DFT results

According to PET-OMat-S (machine-learned potential), ThSi2-type YSi2 has a volume of the conventional unit cell of 231.4 Å³ and a number of atoms in the cell of 12.
According to WC, NiAs-type PtSn (P63/mmc) has a unit cell volume (4 atoms) of 81.40 Å³.
At the HISS+SOC level, Si3Ge3N8 (R-3m) shows a unit cell volume (hexagonal axes) of 369.0 Å³ and a number of atoms in the cell of 42.
At the PBEsol+D3(BJ) level, Mg3Zn2S2SeTe2 (Cm) shows a unit cell volume of 500.6 Å³ and a number of formula units Z of 2.
According to hybrid DFT (HSE06), Y2Zn4AlGa3 (C222) has a unit cell volume of 366.5 Å³ and a number of formula units Z of 2.
According to GFN1-xTB (tight binding), Si (Ia-3) has a unit-cell volume of 322.6 Å³ and a number of atoms in the cell of 16.
At the hybrid DFT (HSE06) level, NaCuO (Cmcm) shows a cell volume V (12 atoms) of 204.1 Å³ and a volume per atom of 17.01 Å³.
According to MACE-MPA-0 (machine-learned potential), Co2PtMn (Pmmm) has a unit cell volume of 51.01 Å³ and a number of formula units Z of 1.